First-principles data

HSE run on ZnS (zinc sulfide) (P3m1, trigonal) finished: unit cell volume = 958.3 Å³, number of atoms in the cell = 48
LDA run on AgZnPO4 (silver zinc phosphate) (I-4, tetragonal) finished: unit-cell volume (14 atoms) = 179.9 Å³
r²SCAN+U run on V5F12 (vanadium fluoride) (P312, trigonal) finished: unit-cell volume = 204.3 Å³, number of formula units Z = 1, volume per atom = 12.02 Å³
PET-OMat-S+D3(BJ) (machine-learned potential) run on hexagonal La2O3 (P-3m1) finished: cell volume = 80.99 Å³, number of atoms in the cell = 5
r²SCAN+rVV10 run on NaBiP2S6 (R3, rhombohedral) finished: cell volume V (hexagonal axes) = 704.7 Å³, number of atoms in the cell = 30
r²SCAN run on Ta2TcB2 (P4/mbm) finished: unit-cell volume (10 atoms) = 118.3 Å³
GGA-PBE run on InSb (indium antimonide) finished: conventional cell volume (Z = 4) = 291.3 Å³
r²SCAN run on intermetallic Sc2Co2In (P4/mbm, tetragonal) finished: unit cell volume = 173.7 Å³, number of atoms in the cell = 10, volume per atom = 17.37 Å³
r²SCAN run on ZrFe3 (R-3m) finished: cell volume (hexagonal axes, Z = 9) = 513.7 Å³, volume per atom = 14.27 Å³
r²SCAN+rVV10 run on MgPtI6 (P-31m) finished: unit cell volume (8 atoms) = 294.2 Å³, volume per atom = 36.78 Å³
GGA-PBE run on Al3GaO6 (aluminum gallium oxide) (Cm, monoclinic) finished: unit cell volume = 200.6 Å³, number of formula units Z = 2, volume per atom = 10.03 Å³
MACE-MPA-0 (machine-learned potential) run on Mo3Co3Ge2Si (P-6, hexagonal) finished: unit-cell volume (Z = 1) = 116.7 Å³